Computed values

## NaAgTcCl₆ (space group P3̄1c)
r²SCAN results
in-plane (ab) hole effective mass: 5.0 m_e
effective hole mass along the crystallographic c axis: 3.1 m_e

## Gd5V2O12 (space group C2)
r²SCAN+U results
effective hole mass along the crystallographic c axis: 2.0 m_e
effective mass of holes in the b direction: 2.5 m_e

## C32H22Cl2N2O4Pd (space group P-1)
r²SCAN+rVV10 results
m*_h (∥ [101̄]): 4.7 m_e

## antimony sulfate (space group R3̄)
r²SCAN results
in-plane (ab) hole effective mass: 6.3 m_e
effective hole mass along the crystallographic c axis: 4.9 m_e

## Rb3Ce3ZrS8 (space group R-3m)
r²SCAN+rVV10 results
in-plane (ab) hole effective mass: 48 m_e

## AcHgIO₆ (space group P312)
r²SCAN results
in-plane (ab) hole effective mass: 5.1 m_e
effective hole mass along the crystallographic c axis: 8.0 m_e

## Mn₃Sn(PO₄)₆ (space group P1)
r²SCAN+U results
m*_h (∥ [101]): 18 m_e
hole effective mass at 17° from the normal to the ac plane: 38 m_e

## SrGeMoO5 (space group C2/c)
r²SCAN+U results
effective hole mass along the crystallographic c axis: 0.27 m_e
m_h* (⊥ bc plane): 27 m_e

## PbGaNbO₅ (space group C2/c)
r²SCAN results
effective mass of holes at 14° to the bc-plane normal: 0.51 m_e
effective mass of holes in the b direction: 0.62 m_e
effective mass of holes at 14° to the c-axis: 2.0 m_e

## BeInCl3 (space group C2/m)
r²SCAN+rVV10 results
effective mass of holes at 4° to the bc-plane normal: 0.82 m_e
effective mass of holes in the b direction: 1.1 m_e
effective mass of holes at 4° to the c-axis: 9.7 m_e

## BaGa₂Sb₂O₇ (space group R32)
r²SCAN results
in-plane (ab) hole effective mass: 3.4 m_e
effective hole mass along the crystallographic c axis: 1.0 m_e

## Cs₃PCl₇ (space group P4/mbm)
r²SCAN+rVV10 results
in-plane (ab) hole effective mass: 14 m_e
effective hole mass along the crystallographic c axis: 31 m_e